Computed values

SevenNet-0 (machine-learned potential) predicts that trigonal COTi₂ (space group No. 164) has a unit cell volume (Z = 3) of 122.7 Å³ and a volume per atom of 10.22 Å³.
HSEsol gives tetragonal HfMg₂Zn₂Zr₇ (space group No. 107) a unit cell volume of 512.7 Å³ and a number of formula units Z of 2.
BLYP gives bcc Li a unit cell volume of 40.26 Å³ and a number of atoms in the cell of 2.
SCAN predicts that rhombohedral Cl₃Sc (space group No. 148) has a volume of the conventional unit cell (hexagonal axes, 24 atoms) of 637.9 Å³.